When rhombohedral Fe2CuIO6 (R3) (keeping the CuNi2IO6 lattice) is calculated with r2SCAN meta-GGA, the largest spin moment on one atom is 3.909 μB.

We ran TM on tetragonal CoZn2MnSe4 (P-42m) and found that its largest spin moment on one atom is 4.138 μB.

We ran optPBE-vdW on hexagonal NpI3 (0001) (P6_3/m) (film thickness 9.1 Å) (remark: not the ground state) and found that its largest spin moment on one atom is 4.019 μB.

When monoclinic Ag3RuCa2O6 (C2/m) is calculated with r2SCAN meta-GGA, the largest spin moment on one atom is 2.067 μB.

When rhombohedral SnMnAgTlCl6 (R3) is calculated with WC, the largest spin moment on one atom is 4.401 μB.

We ran HSE06 hybrid DFT on rhombohedral MnCaF6 (R-3) (uniaxially strained by -4.5% along [0001], zero transverse strain) and found that its largest spin moment on one atom is 2.643 μB, its energy relative to the unstrained cell is 4.100 meV/atom and its uniaxial stress, positive in tension is -1.836 GPa.

When Ba2UNiO6 (Fm-3m) is calculated with PBEsol+SOC, the largest spin moment on one atom is 1.445 μB and the largest orbital moment on one atom, in size is 0.193 μB.

When rhombohedral CeK2CsCl6 (R3) is calculated with PBE0, the largest spin moment on one atom is 0.981 μB.

We ran mBEEF on orthorhombic TaMnBa4O8 (Cmmm) and found that its largest spin moment on one atom is 3.742 μB.

We ran r2SCAN meta-GGA on tetragonal SnCoAg2S4 (I-4) and found that its largest spin moment on one atom is 2.350 μB.

We ran r2SCAN meta-GGA on tetragonal ULi3O4 (100) (I4/mmm) (film thickness 6.7 Å) and found that its largest spin moment on one atom is 1.339 μB.

We ran DFT (PBEsol) on trigonal CrMnCsF6 (P312) and found that its largest spin moment on one atom is 4.540 μB.

We ran r²SCAN+rVV10 on tetragonal SnMnNa2S4 (I-4) ((001) plane strained biaxially by +3%, remaining dimensions unchanged) (remark: doubtful: it relaxed to a cell whose proportions differ from the given one's by over 8%) and found that its largest spin moment on one atom is 4.365 μB, its energy relative to the unstrained cell is 12.07 meV/atom and its mean in-plane stress, positive in tension is 2.436 GPa.

We ran WC on hexagonal VNaCl3 (P6_3/mmc) (remark: not the ground state) and found that its largest spin moment on one atom is 2.396 μB.

We ran r2SCAN meta-GGA on cubic V4Co3CaO12 (Im-3) and found that its largest spin moment on one atom is 2.384 μB.

When orthorhombic NiTlO3 (001) (Pnma) (film thickness 7.8 Å) is calculated with HSE06 hybrid DFT, the largest spin moment on one atom is 1.070 μB.